| Formula | Space group | Theory | Remark | Result |
|---|---|---|---|---|
| Cu$_{6}$P$_{5}$Sr$_{3}$ | Pmmn | r²SCAN | - | volume of the unit cell (28 atoms) 483.8 Å³ |
| MoNiPtTa | Pmmm | SCAN | - | volume of the unit cell 57.24 Å³; number of formula units Z 1 |
| AlCuNi$_{2}$ | I$\bar{4}$m2 | GGA-PBEsol | - | volume of the unit cell 90.01 Å³; number of formula units Z 2 |
| AgAu$_{5}$Ga$_{8}$Sr$_{2}$ | I4mm | MACE-MPA-0 (machine-learned potential) | - | volume of the unit cell (32 atoms) 689.2 Å³; volume per atom 21.54 Å³ |
| half-Heusler AsCoTi | F$\bar{4}$3m | MS2 | - | volume of the unit cell (Z = 4) 171.1 Å³ |
| Cd2Zn5S7 | R3m | GGA-PBEsol | - | volume of the unit cell (hexagonal axes, Z = 3) 872.1 Å³; volume per atom 20.76 Å³ |
| HfIr$_{3}$Zr$_{2}$ | Immm | r²SCAN | - | volume of the unit cell (Z = 2) 217.1 Å³ |
| NaO$_{2}$Sc | I4$_{1}$/amd | r²SCAN | - | volume of the unit cell (16 atoms) 181.0 Å³ |
| YScNb2O8 | I-4 | MACE-MPA-0 (machine-learned potential) | - | volume of the unit cell 292.3 Å³; number of atoms in the cell 24; volume per atom 12.18 Å³ |
| CrCuO$_{4}$Sr$_{2}$ | P4/mmm | GGA-PBEsol | not the ground state | volume of the unit cell 105.8 Å³; number of formula units Z 1 |
| BiMoO$_{3}$ | P1 | r2SCAN+rVV10 | - | volume of the unit cell 1230 Å³; number of atoms in the cell 80 |
| LaScO2 | R-3m | HSE | - | volume of the unit cell (hexagonal axes, 12 atoms) 233.3 Å³; volume per atom 19.44 Å³ |
| BaO$_{9}$V$_{4}$ | P2/c | r2SCAN+U | - | volume of the unit cell 336.8 Å³; number of formula units Z 2 |
| Sn2AsS | R-3m | r²SCAN | - | volume of the unit cell (hexagonal axes, Z = 3) 286.9 Å³ |
| O$_{9}$Pb$_{3}$SnTi$_{2}$ | Cmmm | GGA-PBEsol | - | volume of the unit cell 377.3 Å³; number of atoms in the cell 30; volume per atom 12.58 Å³ |
| Mn$_{3}$Sc$_{2}$Sn | C2/m | HSE | - | volume of the unit cell (12 atoms) 238.4 Å³; volume per atom 19.86 Å³ |